Computed values

r2SCAN meta-GGA gives SrCaF4 (R-3m) (at 300 K) a phonon thermal conductivity in the a direction inside one 100 nm grain of 4.1 W m-1 K-1, an intragranular κ_lat along the b axis (grain size 100 nm) of 4.1 W m-1 K-1 and a grain-interior phonon thermal conductivity parallel to c at 100 nm grain size of 3.7 W m-1 K-1.
r2SCAN meta-GGA predicts that LaGaOS2 (Pbcm) (at 300 K) has a phonon thermal conductivity in the a direction inside one 100 nm grain of 1.7 W m-1 K-1, an intragranular κ_lat along the b axis (grain size 100 nm) of 1.9 W m-1 K-1 and a grain-interior phonon thermal conductivity parallel to c at 100 nm grain size of 2.5 W m-1 K-1.
r2SCAN meta-GGA predicts that ScInO3 (P63/mmc, no. 194) (at 600 K) has a phonon thermal conductivity in the a direction inside one 100 nm grain of 5.6 W m-1 K-1, an intragranular κ_lat along the b axis (grain size 100 nm) of 5.6 W m-1 K-1 and a grain-interior phonon thermal conductivity parallel to c at 100 nm grain size of 3.5 W m-1 K-1.
r2SCAN+U predicts that Ca3Mn2O7 (Cmc21) (at 600 K) has a phonon thermal conductivity in the a direction inside one 100 nm grain of 2.2 W m-1 K-1, an intragranular κ_lat along the b axis (grain size 100 nm) of 2.5 W m-1 K-1 and a grain-interior phonon thermal conductivity parallel to c at 100 nm grain size of 2.6 W m-1 K-1.
r2SCAN+U gives V2SiO4 (Pnma, no. 62) (at 300 K) a phonon thermal conductivity in the a direction inside one 100 nm grain of 7.3 W m-1 K-1, an intragranular κ_lat along the b axis (grain size 100 nm) of 10 W m-1 K-1 and a grain-interior phonon thermal conductivity parallel to c at 100 nm grain size of 13 W m-1 K-1.
r2SCAN meta-GGA predicts that ZnTiN2 (Pna21) (at 600 K) has a phonon thermal conductivity in the a direction inside one 100 nm grain of 5.9 W m-1 K-1, an intragranular κ_lat along the b axis (grain size 100 nm) of 5.8 W m-1 K-1 and a grain-interior phonon thermal conductivity parallel to c at 100 nm grain size of 6.5 W m-1 K-1.
r2SCAN meta-GGA predicts that Ga4SnO8 (C2/m, no. 12) (at 600 K) has a phonon thermal conductivity in the a direction inside one 100 nm grain of 3.0 W m-1 K-1, an intragranular κ_lat along the b axis (grain size 100 nm) of 7.3 W m-1 K-1 and a grain-interior phonon thermal conductivity parallel to c at 100 nm grain size of 3.8 W m-1 K-1.
r2SCAN+rVV10 predicts that rhombohedral YOCl (at 300 K) has a phonon thermal conductivity in the a direction inside one 100 nm grain of 12 W m-1 K-1, an intragranular κ_lat along the b axis (grain size 100 nm) of 12 W m-1 K-1 and a grain-interior phonon thermal conductivity parallel to c at 100 nm grain size of 0.87 W m-1 K-1.
r2SCAN meta-GGA gives Sr3BCNCl2 (Pnma, no. 62) (at 300 K) a phonon thermal conductivity in the a direction inside one 100 nm grain of 0.76 W m-1 K-1, an intragranular κ_lat along the b axis (grain size 100 nm) of 2.6 W m-1 K-1 and a grain-interior phonon thermal conductivity parallel to c at 100 nm grain size of 1.0 W m-1 K-1.
r2SCAN meta-GGA gives BaCuSi2O6 (I41/acd) (at 300 K) a phonon thermal conductivity in the a direction inside one 100 nm grain of 2.3 W m-1 K-1, an intragranular κ_lat along the b axis (grain size 100 nm) of 2.3 W m-1 K-1 and a grain-interior phonon thermal conductivity parallel to c at 100 nm grain size of 0.48 W m-1 K-1.
r2SCAN+rVV10 predicts that Ba3Zn2P4 (C2/m, no. 12) (at 300 K) has a phonon thermal conductivity in the a direction inside one 100 nm grain of 1.4 W m-1 K-1, an intragranular κ_lat along the b axis (grain size 100 nm) of 2.1 W m-1 K-1 and a grain-interior phonon thermal conductivity parallel to c at 100 nm grain size of 1.3 W m-1 K-1.
r2SCAN+rVV10 gives Ba3BPS7 (Pnma, no. 62) (at 300 K) a phonon thermal conductivity in the a direction inside one 100 nm grain of 0.55 W m-1 K-1, an intragranular κ_lat along the b axis (grain size 100 nm) of 0.71 W m-1 K-1 and a grain-interior phonon thermal conductivity parallel to c at 100 nm grain size of 0.53 W m-1 K-1.
r2SCAN meta-GGA predicts that KBiW2O8 (C2/c, no. 15) (at 600 K) has a phonon thermal conductivity in the a direction inside one 100 nm grain of 1.2 W m-1 K-1, an intragranular κ_lat along the b axis (grain size 100 nm) of 0.83 W m-1 K-1 and a grain-interior phonon thermal conductivity parallel to c at 100 nm grain size of 1.4 W m-1 K-1.
r2SCAN meta-GGA gives AgCuHgGeS4 (I-4, no. 82) (at 300 K) a phonon thermal conductivity in the a direction inside one 100 nm grain of 0.71 W m-1 K-1, an intragranular κ_lat along the b axis (grain size 100 nm) of 0.71 W m-1 K-1 and a grain-interior phonon thermal conductivity parallel to c at 100 nm grain size of 0.49 W m-1 K-1.
r2SCAN meta-GGA gives BiMgO(PO4) (P21/c, no. 14) (at 300 K) a phonon thermal conductivity in the a direction inside one 100 nm grain of 1.9 W m-1 K-1, an intragranular κ_lat along the b axis (grain size 100 nm) of 1.9 W m-1 K-1 and a grain-interior phonon thermal conductivity parallel to c at 100 nm grain size of 2.0 W m-1 K-1.
r2SCAN+U gives MnTiTeO6 (P-31c, no. 163) (at 600 K) a phonon thermal conductivity in the a direction inside one 100 nm grain of 2.8 W m-1 K-1, an intragranular κ_lat along the b axis (grain size 100 nm) of 2.8 W m-1 K-1 and a grain-interior phonon thermal conductivity parallel to c at 100 nm grain size of 1.8 W m-1 K-1.
r2SCAN+rVV10 predicts that SeO2 (P212121, no. 19) (at 300 K) has a phonon thermal conductivity in the a direction inside one 100 nm grain of 2.5 W m-1 K-1, an intragranular κ_lat along the b axis (grain size 100 nm) of 1.1 W m-1 K-1 and a grain-interior phonon thermal conductivity parallel to c at 100 nm grain size of 1.6 W m-1 K-1.
r2SCAN+rVV10 gives α-TiNBr (Pmmn, no. 59) (at 600 K) a phonon thermal conductivity in the a direction inside one 100 nm grain of 6.0 W m-1 K-1, an intragranular κ_lat along the b axis (grain size 100 nm) of 4.7 W m-1 K-1 and a grain-interior phonon thermal conductivity parallel to c at 100 nm grain size of 0.43 W m-1 K-1.
r2SCAN meta-GGA predicts that MgInAlS4 (I-4, no. 82) (at 300 K) has a phonon thermal conductivity in the a direction inside one 100 nm grain of 3.3 W m-1 K-1, an intragranular κ_lat along the b axis (grain size 100 nm) of 3.3 W m-1 K-1 and a grain-interior phonon thermal conductivity parallel to c at 100 nm grain size of 4.3 W m-1 K-1.
r2SCAN+rVV10 predicts that TeO2 (C2/c, no. 15) (at 300 K) has a phonon thermal conductivity in the a direction inside one 100 nm grain of 3.8 W m-1 K-1, an intragranular κ_lat along the b axis (grain size 100 nm) of 1.9 W m-1 K-1 and a grain-interior phonon thermal conductivity parallel to c at 100 nm grain size of 7.5 W m-1 K-1.
r2SCAN+rVV10 predicts that ordered Mg0.5Cd0.5GeAs2 (I-4, no. 82) (at 600 K) has a phonon thermal conductivity in the a direction inside one 100 nm grain of 2.2 W m-1 K-1, an intragranular κ_lat along the b axis (grain size 100 nm) of 2.2 W m-1 K-1 and a grain-interior phonon thermal conductivity parallel to c at 100 nm grain size of 1.9 W m-1 K-1.
r2SCAN meta-GGA predicts that ordered Mg0.25Zn0.75O (Cm, no. 8) (at 300 K) has a phonon thermal conductivity in the a direction inside one 100 nm grain of 12 W m-1 K-1, an intragranular κ_lat along the b axis (grain size 100 nm) of 17 W m-1 K-1 and a grain-interior phonon thermal conductivity parallel to c at 100 nm grain size of 12 W m-1 K-1.
r2SCAN meta-GGA predicts that L-LiTa3O8 (at 600 K) has a phonon thermal conductivity in the a direction inside one 100 nm grain of 1.7 W m-1 K-1, an intragranular κ_lat along the b axis (grain size 100 nm) of 2.1 W m-1 K-1 and a grain-interior phonon thermal conductivity parallel to c at 100 nm grain size of 1.5 W m-1 K-1.
r2SCAN meta-GGA predicts that Na2GeO3 (Cmc21) (at 600 K) has a phonon thermal conductivity in the a direction inside one 100 nm grain of 1.9 W m-1 K-1, an intragranular κ_lat along the b axis (grain size 100 nm) of 2.0 W m-1 K-1 and a grain-interior phonon thermal conductivity parallel to c at 100 nm grain size of 2.6 W m-1 K-1.